DFT results

Within r2SCAN, Rb4Ga4Ge19 (P-43n) is found to have a conventional cell volume (54 atoms) of 1265 Å³ and a volume per atom of 23.42 Å³.

Cd4S2TeSe (I-4m2) was studied in TM, where its conventional cell volume equals 359.7 Å³, its number of atoms in the cell equals 16 and its volume per atom equals 22.48 Å³.

Within r2SCAN, Y2Ni4Ga3 (R-3m) is found to have a conventional cell volume (hexagonal axes) of 838.6 Å³ and a number of formula units Z of 6.

Within r2SCAN, Cu2NiSiO4 (P2/m) is found to have a conventional cell volume of 79.85 Å³, a number of formula units Z of 1 and a volume per atom of 9.982 Å³.